HSE gives Li3NbO4 [I4/mmm] a formation energy of -2.49 eV per atom.
r²SCAN gives LaCa3P3 [P2_13, No. 198] an energy above hull of 0.0 meV/atom, a cohesive energy of 4.39 eV/atom and a density of 3.38 g/cm³.
TM predicts that Ga5NiTaTi [P4/mmm, No. 123] (fixed TiTaNiAl5 cell) has a computed band gap of 0.00 eV.
r²SCAN+rVV10 predicts that MgGaAlTeSe3 [P1] (at 600 K) has a frequency below which heat is carried in 100 nm grains (50%) of 44 cm-1 and a frequency below which heat is carried in 100 nm grains (90%) of 94 cm-1.
r²SCAN+rVV10 predicts that C20H6F12O12S4 [P-1] has a nearest neighbours (C–H) of 1.08 Å, a nearest neighbours (C–F) of 1.32 Å, a nearest neighbours (C–C) of 1.36 Å, a nearest neighbours (C–O) of 1.39 Å and a nearest neighbours (O–S) of 1.42 Å.
SevenNet-0 (machine-learned potential) gives Li2PtY3 [P-3m1, No. 164] an elastic constant C44 of 17.14 GPa, a Poisson's ratio (Hill average) of 0.377, a longitudinal speed of sound in a polycrystal of 3.538 km/s, a transverse speed of sound in a polycrystal of 1.574 km/s and an elastic Debye temperature of 185.3 K.
r²SCAN gives Sn2Au3Mg8 [Cmmm, No. 65] a field gradient Vzz (Sn) of 9.96 ×10²¹ V/m² and a field gradient's asymmetry (Sn) of 0.06.
r²SCAN+U gives Mn3Ba4O10 [Cmce, No. 64] a computed least direct gap of 2.45 eV.
PBEsol with spin–orbit coupling predicts that Zr2HfC3 [P-3m1, No. 164] has a superconducting temperature at other mu star (0.10) of 0.00 K and a superconducting temperature at other mu star (0.16) of 0.00 K.
r²SCAN predicts that PdCo2Y2 [I4/mmm, No. 139] has a net magnetic moment of 0.00 μB per atom.
r²SCAN shifted to the HSE06 gap gives alpha-Hf2O(PO4)2 [C2/m] a refractive index at long wavelengths of 1.74, an electronic permittivity of 3.01, a refractive index at 589 nm of 1.75, a birefringence at long wavelengths of 0.011, a birefringence at 589 nm of 0.011 and a Abbe number of 58.
r²SCAN predicts that CoNi2 [Immm] has a highest phonon frequency of 300 cm-1, a mean phonon frequency of 211 cm-1, a Debye temperature of the mean phonon frequency of 404 K, a widest phonon gap of 0 cm-1, a zero point energy of 39.2 meV/atom and an isochoric specific heat at 298 K of 0.388 J/(g K).
r²SCAN+rVV10 with HSE06 band edges gives F-43m ZnSe (110)/Pnnm InS (010) a valence offset (film less substrate) of -0.189 eV and a conduction offset (film less substrate) of 0.265 eV.
r²SCAN+rVV10 gives VPd3Se4 [P-43m, No. 215] a density of 5.90 g/cm³.
r²SCAN predicts that Zr6MnFe2Rh3 [Cmmm] has a mean distance from Fe to its 8 nearest neighbours of 2.767 Å.
r²SCAN predicts that SnSi3 [Pmn2_1, No. 31] has a lowest optical phonon at the zone centre (negative if imaginary) of 69.44 cm⁻¹, a mean lattice thermal conductivity at 300 K of 41.13 W/(m K) and a mean lattice thermal conductivity at 300 K with a single isotope of each element of 45.51 W/(m K).
r²SCAN+rVV10 gives I4/mcm TiSb2 (110) grown on P4mm BaTiO3 (100) (remark: this method failed a lab check: work of separation) a work of separation of 0.84 J/m².
r²SCAN+rVV10 predicts that I4/mmm TiAl3 (101) grown on Cmcm CaPtO3 (010) has a shortest distance across of 1.71 Å and an interface dipole of -2.03 eV.
r²SCAN with HSE06 band edges predicts that Li in an interstitial position in MgCsH3 [R-3m, No. 166] (in equilibrium with the competing phases the host would decompose into) (remark: further charges may be stable) has a formation energy with Fermi level at valence band top (charge +1) of -1.71 eV.
r²SCAN predicts that Sc3GeN [P4/mbm] has an absorption of a small sphere in water (400 to 700 nm) of 13 μm²/μm³ and an absorption of a small sphere in water (700 to 1350 nm) of 8.2 μm²/μm³.
r²SCAN+rVV10 predicts that CuLa6Se5 [C2/m, No. 12] has a field gradient Vzz (Cu) of 0.65 ×10²¹ V/m², a field gradient's asymmetry (Cu) of 0.97, a quadrupole coupling size (Cu) of 3.43 MHz and a highest NQR line (Cu) of 1.97 MHz.
r²SCAN+rVV10 with HSE06 band edges predicts that a substitutional F impurity at the S site in Sb8Se3S9 [P-1, No. 2] (2i site at (0.06, 0.06, 0.38), under the growth conditions most favorable for the defect) (remark: further charges may be stable) has a formation energy with Fermi level in mid gap of 0.31 eV.
r²SCAN with HSE06's shift predicts that amorphous 32.6Nb2O5-15.6Ta2O5-26.7WO3-25.2TiO2 (mol%) (remark: a learned potential made the glass) has a computed Tauc gap of 4.101 eV and a refractive index at 633 nm of 2.068.
r²SCAN predicts that Al2HgS3 [P-3m1, No. 164] has a density of 4.40 g/cm³, a cohesive energy of 3.76 eV/atom and a states at Fermi level of 0.06 per eV per atom.